[r2SCAN with HSE06 band edges] MgGeAs2 (I-42d), Al on Ge's site, in the growth that favours it most: defect formation energy E^f for a mid-gap Fermi level = 0.28 eV
[r2SCAN+rVV10] TlBaSBr (R3m): n-type DOS effective mass = 0.70 m0, effective density of states in the conduction band at 300 K = 1.5e+19 cm^-3, E_CB2 − E_CB1 = 0.75 eV, effective mass of a hole (m*_h) = 1.2 m0, m*_DOS,h = 1.2 m0, effective density of states for holes at T = 300 K = 3.2e+19 cm^-3
[r2SCAN+rVV10] Bi₂HfCa (R3m): hafnium 5d occupation number per atom = 2.8, bismuth 6s occupation number per atom = 1.7, occupied Bi 6s band centre relative to E_F = -11.12 eV, bismuth 6p occupation number per atom = 4.1, occupied Bi 6p band centre relative to E_F = -2.64 eV
[r2SCAN+rVV10] ZnSnSb₂(100) covered by Ag(100): minimum interfacial distance = 2.62 Å, interface dipole barrier = -0.173 eV
[r2SCAN and r2SCAN+rVV10] AgInSnSe4 (I-4): ε_∞ = 7.87, ε_0 − ε_∞ = 3.06, real part of the refractive index = 2.80, optical anisotropy Δn = 0.017, below-gap reflectance = 0.225, clamped-ion polarisability = 32.3 Å³ per formula unit
[r2SCAN+U] NbMnO₄ (Pm): EFG V_zz (Mn) = -2.41 ×10²¹ V/m², η of the EFG at Mn = 0.17, modulus of the manganese nuclear quadrupole coupling e²Qq/h = 19.2 MHz, highest Mn NQR frequency = 5.73 MHz
[LDA] C₁₀H₁₀Cl₂HgN₆O₂ (P1̄) (remark: doubtful): conduction-band effective mass = 5.21 m0
[r2SCAN shifted to the HSE06 gap] RhGaF₆ (R3̄): direct optical absorption onset E_onset at 1 μm⁻¹ = 4.28 eV, theoretical onset–gap separation (E_onset − E_gap) = 0.19 eV, direct optical absorption onset E_onset at 10 μm⁻¹ = 4.47 eV, absorption coefficient at 589 nm from direct transitions = 0.00 per μm, ideal solar conversion efficiency of a 0.5 micron thick PV cell without phonon-assisted absorption = 0.0 %
[r2SCAN] InPt₃ (P6₃/mmc): CIELAB lightness L* = 84, a* = -2, b* = 2, CIELAB chroma C* = 3
[rVV10] Hf2NbSe3Te3 (P1): N(E) within ~0.4 eV of E_F = 0.472 states/eV per atom
[PET-OMat-S (machine-learned potential)] V2GaC (P63/mmc): V/N = 12.0 A^3/atom
[r2SCAN] Nd5Tc2O12 (C2/m): E_form = -3.04 eV/atom